DFT results

| crystal | space group | system | method | remark | result | observed |
|---|---|---|---|---|---|---|
| cubic YPdAu4 | F-43m | - | r²SCAN-L | - | energy of formation -0.45 eV/atom | - |
| hexagonal Ti4AsN3 | P63/mmc | - | r²SCAN | - | volume 11.1 Å³/atom | - |
| tetragonal Au4In3 | I4/mmm | - | r²SCAN | without LO-TO splitting | top optical phonon 186 cm-1 | - |
| orthorhombic BaAu2P4 | Fddd | electron transport | r²SCAN with spin–orbit coupling | The undoped crystal's own electrons and holes change the coefficient by 10 μV/K or more up to 10¹⁹ per cm³ at 600 K and up to 10²⁰ at 900 K, and the second set's often at heavier doping and lower temperature too. Those values, of which some even have their sign reversed, hang on the gap, and on giving electrons and holes the same relaxation time. r2SCAN usually makes a gap too narrow. HSE06 gives these bands a gap of 0.74 eV | Seebeck coefficient at 600 K (doping 1e+18 per cm³) -50 μV/K; Seebeck coefficient at 600 K (doping 1e+19 per cm³) -425 μV/K; Seebeck coefficient at 600 K (doping 1e+20 per cm³) -258 μV/K; Seebeck coefficient at 600 K (doping 1e+21 per cm³) -98 μV/K | - |
| IrCo4 | I4/m | - | r²SCAN | - | net moment 1.73 μB/atom | - |
| CaWO4 | P2/c | (11-1) surface, ending in O over O and O, from the bulk band edges | HSE | - | surface electron affinity 3.55 eV | - |
| tetragonal Al2SbO6 | P42/mnm | - | r²SCAN | - | mean phonon frequency (Al) 358 cm-1; mean phonon frequency (Sb) 199 cm-1; mean phonon frequency (O) 483 cm-1 | - |
| YSeF | P21/m | Br on Se's site, site 2e at 0.16 0.25 0.99, in the growth that favours it most | r²SCAN with HSE06 band edges | further charges may be stable | formation energy with Fermi level in mid gap -0.30 eV | - |
| La2ZnTiO6 | R-3 | - | r²SCAN | - | electrons per atom (filled shells, Ti 3d) 1.9; band centre from the valence band top (filled shells, Ti 3d) -3.22 eV; electrons per atom (filled shells, O 2p) 4.9; band centre from the valence band top (filled shells, O 2p) -2.27 eV | - |
| Na6RhF12 | P-1 | - | r²SCAN | - | hole mass (at 23° from the normal to the ab plane) 5.0 m_e; hole mass (at 12° from a) 33 m_e | - |
| hexagonal SrZnOTe | P63mc | - | MACE-MPA-0 (machine-learned potential) | - | lowest optical phonon at the zone centre (negative if imaginary) 33.69 cm⁻¹ | - |
| monoclinic Nb2PdS6 | C2/m | electron transport | r²SCAN with spin–orbit coupling | The undoped crystal's own electrons and holes change the coefficient by 10 μV/K or more up to 10²¹ per cm³ at 300 K, up to 10²¹ at 600 K and up to 10²¹ at 900 K, and the second set's often at heavier doping and lower temperature too. Those values hang on the overlap, and on giving electrons and holes the same relaxation time. r2SCAN can close a real gap. HSE06 gives these bands a gap of 0.01 eV | Seebeck coefficient at 900 K (doping 1e+18 per cm³) -20 μV/K; Seebeck coefficient at 900 K (doping 1e+19 per cm³) -21 μV/K; Seebeck coefficient at 900 K (doping 1e+20 per cm³) -22 μV/K; Seebeck coefficient at 900 K (doping 1e+21 per cm³) -27 μV/K | - |
| orthorhombic Sc6BiP4 | Cmcm | - | r²SCAN | - | interband ε2 (3 eV) 12; interband ε2 (5 eV) 8.9 | - |
| orthorhombic InGa2N3 | Cmc21 | - | r²SCAN | - | energy of formation -0.46 eV/atom | - |
| hexagonal Co3Si | P63/mmc | (10-10) slab, outermost layer CoSi, subsurface 2 Co | r²SCAN | - | tensile surface stress averaged over directions 1.8 N/m | - |
| orthorhombic Li2CdSiO4 | Pmn21 | electron transport | HSE06 with spin–orbit coupling | - | Seebeck coefficient at 600 K (doping 1e+18 per cm³) -477 μV/K; Seebeck coefficient at 600 K (doping 1e+19 per cm³) -282 μV/K; Seebeck coefficient at 600 K (doping 1e+20 per cm³) -112 μV/K | - |
| tetragonal MgCu2B2 | I4/mmm | - | GGA-PBEsol | - | lowest optical phonon at the zone centre (negative if imaginary) 148.3 cm⁻¹; resistivity from phonons at 300 K (in the basal plane) 16.83 μΩ cm; resistivity from phonons at 300 K (along c) 15.22 μΩ cm; electron-phonon coupling constant λ 0.576; electrons' mean free path at 300 K 7.616 nm | - |
| tetragonal Ba2Zn4Ga3Sn | P-4m2 | - | r²SCAN | - | energy of formation -0.39 eV/atom | - |
| tetragonal Ca2Pd5Cu2Ag | P4/mbm | - | r²SCAN | - | unscreened plasma energy of free electrons 3.45 eV; least unscreened plasma energy over polarisations 2.85 eV; lowest plasmon 7.68 eV; plasmonic quality −ε1/ε2 at 633 nm 0.15; sunlight absorbed by an opaque piece 43 %; daylight through a 10 nm film 26 % | - |
| tetragonal Ag2CdGeTe4 | I-4 | - | r²SCAN+rVV10 | - | elastic constant (C16) -0.2 GPa | - |
| orthorhombic BiThPaO6 | Imm2 | wavelength: 589 | HSE06 with independent particles, at 589 nm | - | refractive index at 589 nm, if that lies below the direct gap, on HSE06's bands 2.29; birefringence at 589 nm, if that lies below the direct gap, on HSE06's bands 0.040 | - |
| tetragonal BaNd2PtO5 | P4/mbm | (001) slab, outermost layer half a plane of O, subsurface Nd2O, from the bulk band edges | HSE | 4f levels left out | surface ionization energy 6.08 eV | - |
| Ba2HfZrN4 | I-4 | - | GGA-PBEsol | - | lowest optical phonon at the zone centre (negative if imaginary) 95.28 cm⁻¹; mean electronic relative permittivity 6.783; long-wavelength refractive index (mean over directions) 2.604; birefringence (extraordinary less ordinary index) -0.137 | - |
| cubic Mg3MnO4 | Pm-3m | - | r²SCAN+U | - | volume 9.8 Å³/atom | - |
| hexagonal Cu5Zn | P-62m | - | r²SCAN | metallic, and in good metals electrons carry most of the heat | bulk over shear modulus 2.92; longitudinal sound speed 4.98 km/s; transverse sound speed 2.41 km/s; mean sound speed 2.71 km/s; Debye temperature 355 K; minimum lattice thermal conductivity 1.1 W/(m K) | - |
| monoclinic Rb2ZnPd2O6 | C2/m | - | r²SCAN | - | hole mass (at 3° from the normal to the bc plane) 3.2 m_e; hole mass (along b) 3.7 m_e; hole mass (at 3° from c) 15 m_e | - |
| tetragonal Sr4Sb2O | I4mm | under biaxial strain of -1.2% in the (001) plane | PET-OMat-S+D3(BJ) (machine-learned potential) | - | volume 29.6 Å³/atom | - |
| triclinic Sr8CuW3O18 | P-1 | - | r²SCAN+U | - | energy above hull 31 meV/atom; density 6.23 g/cm³ | - |
| orthorhombic ZrCu7In5 | Imm2 | - | r²SCAN | - | electrons per atom (filled shells, Zr 4d) 3.2; band centre from the Fermi level (filled shells, Zr 4d) -1.96 eV; electrons per atom (filled shells, Cu 3d) 9.7; band centre from the Fermi level (filled shells, Cu 3d) -3.19 eV; electrons per atom (filled shells, In 5s) 1.2; band centre from the Fermi level (filled shells, In 5s) -6.01 eV | - |
| corundum-type Ti2O3 | - | - | SCAN | - | isotropic shear modulus 95.2 GPa; isotropic Young's modulus 251 GPa; isotropic Poisson's ratio 0.321; elastic constant C11 356 GPa; elastic constant C12 164 GPa; elastic constant C13 187 GPa | shear modulus 93.92 GPa (α-Al2O3 type, 300 K, Hill average of single-crystal constants, ultrasonic pulse), Poisson's ratio 0.302 (α-Al2O3 type, 296 K, Hill average of single-crystal constants, ultrasonic pulse) |
| tetragonal TiRh | - | - | r²SCAN | - | mean spins with what they induce (Ti) 0.33 μB | - |
| rhombohedral FrPt2Se3 | R-3m | - | r²SCAN+rVV10 | - | field gradient Vzz (Fr) -17.1 ×10²¹ V/m²; field gradient's asymmetry (Fr) 0.00; field gradient Vzz (Se) -11.1 ×10²¹ V/m²; field gradient's asymmetry (Se) 0.47 | - |